Simulation summary

[r²SCAN+rVV10] In2Mg3S6 [R3, No. 146]: cell volume V (hexagonal axes) = 803.6 Å³, number of formula units Z = 3
[r2SCAN] MoGe2 [P6222]: unit-cell volume = 135.4 Å³, number of atoms in the cell = 9
[r²SCAN+rVV10] Br6CaSrTl2 [R3, No. 146]: unit-cell volume (hexagonal axes) = 1079 Å³, number of formula units Z = 3
[r2SCAN] Al2GaPSb2 [Imm2, No. 44]: volume of the unit cell = 312.6 Å³, number of formula units Z = 2